DFT results

BiSrNaBr6 (space group #163); r²SCAN+rVV10; mean Bader basin volume V_Bader of Na 10.1 Å³; mean Bader basin volume V_Bader of Sr 19.5 Å³; mean Bader basin volume V_Bader of Bi 21.9 Å³; mean Bader basin volume V_Bader of Br 42.0 Å³
Rh2GeAs (space group #11); DFT (r2SCAN); mean Bader basin volume V_Bader of Rh 16.0 Å³; mean Bader basin volume V_Bader of Ge 14.1 Å³; mean Bader basin volume V_Bader of As 15.4 Å³
AlSr3Na3As4 (space group #186); r²SCAN+rVV10; mean Bader basin volume V_Bader of Na 11.5 Å³; mean Bader basin volume V_Bader of Sr 20.5 Å³; mean Bader basin volume V_Bader of Al 7.7 Å³; mean Bader basin volume V_Bader of As 48.5 Å³
CuMg2La (space group #63); DFT (r2SCAN); mean Bader basin volume V_Bader of La 28.0 Å³; mean Bader basin volume V_Bader of Mg 13.3 Å³; mean Bader basin volume V_Bader of Cu 38.5 Å³
GaC5NH5I3 (space group #2); r²SCAN+rVV10; mean Bader basin volume V_Bader of N 13.5 Å³; mean Bader basin volume V_Bader of H 6.5 Å³; mean Bader basin volume V_Bader of Ga 13.9 Å³; mean Bader basin volume V_Bader of C 11.0 Å³; mean Bader basin volume V_Bader of I 52.5 Å³
ScZr2NbO (space group P4/mmm); DFT (r2SCAN); mean Bader basin volume V_Bader of Sc 11.5 Å³; mean Bader basin volume V_Bader of Zr 18.1 Å³; mean Bader basin volume V_Bader of Nb 30.2 Å³; mean Bader basin volume V_Bader of O 10.5 Å³
Ga4IrMg (space group #51); DFT (r2SCAN); mean Bader basin volume V_Bader of Mg 7.0 Å³; mean Bader basin volume V_Bader of Ir 23.4 Å³; mean Bader basin volume V_Bader of Ga 18.1 Å³
Na3ScI4Br2 (space group C2); r²SCAN+rVV10; mean Bader basin volume V_Bader of Na 9.8 Å³; mean Bader basin volume V_Bader of Sc 11.1 Å³; mean Bader basin volume V_Bader of I 52.4 Å³; mean Bader basin volume V_Bader of Br 41.9 Å³